DFT results

1. Ti2InN(0001) [P63/mmc] grown on InSe(0001) [P-6m2]: r2SCAN+rVV10 shortest film–substrate distance 2.45 Å, interface dipole -0.306 eV
2. NbN(10-10) [P-6m2] grown on LaOBr(001) [P4/nmm]: r2SCAN+rVV10 shortest film–substrate distance 3.38 Å, interface dipole 0.52 eV
3. CaPtO3(010) [Cmcm] grown on BaTiO3(210) [P4mm]: r2SCAN+rVV10 shortest film–substrate distance 2.21 Å
4. VNi3(101) [I4/mmm] grown on ZnO(10-10) [P63mc]: r2SCAN+rVV10 shortest film–substrate distance 1.79 Å, interface dipole -0.415 eV
5. P41212 Ti5Si4(001) on P42/mnm SnO2(110): r2SCAN+rVV10 shortest film–substrate distance 1.85 Å, interface dipole -2.51 eV
6. Pm-3n W(100) on R-3 CaMgC2O6(10-14): r2SCAN+rVV10 shortest film–substrate distance 2.14 Å, interface dipole 0.89 eV
7. Fd-3m MgCu2(110) on R-3m NaHF2(01-12): r2SCAN+rVV10 shortest film–substrate distance 2.12 Å, interface dipole 1.84 eV
8. I4/m Zr5Te4(110) on P63mc AlN(10-10): r2SCAN+rVV10 shortest film–substrate distance 2.47 Å, interface dipole -0.13 eV